Calculated properties

| compound | space group | theory | remark | result |
|---|---|---|---|---|
| ordered Sc<sub>0.75</sub>In<sub>0.25</sub>N | R-3m, No. 166 | DFT-PBE | - | volume of the conventional unit cell (hexagonal axes) 285.8 Å³; number of atoms in the cell 24; volume per atom 11.91 Å³ |
| hcp Ga | - | vdW-DF-cx | - | unit cell volume 37.83 Å³; number of atoms in the cell 2 |
| CO<sub>2</sub> | P4<sub>2</sub>/mnm, No. 136 | MACE-MPA-0+D3(BJ) (machine-learned potential) | doubtful: it relaxed to a cell whose proportions differ from the given one's by over 8% | volume of the conventional unit cell 102.5 Å³; number of atoms in the cell 6; volume per atom 17.08 Å³ |
| Hf<sub>4</sub>Sn<sub>2</sub>SiGeO<sub>16</sub> | P-4m2, No. 115 | SevenNet-l3i5 (machine-learned potential) | - | unit cell volume 297.2 Å³; number of formula units Z 1 |
| La2C | P-3m1 | r2SCAN+D3(BJ)-ATM | - | unit-cell volume (Z = 1) 81.88 Å³ |
| TiN | - | optB88-vdW | - | unit cell volume (8 atoms) 76.56 Å³ |
| K<sub>2</sub>CaPbBr<sub>6</sub> | Fm-3m, No. 225 | PET-OMAD-S (machine-learned potential) | - | cell volume (40 atoms) 1515 Å³ |
| Sn<sub>2</sub>PtS<sub>3</sub>Se<sub>3</sub> | P3m1, No. 156 | r2SCAN+D3(BJ) | - | unit cell volume (Z = 1) 207.0 Å³ |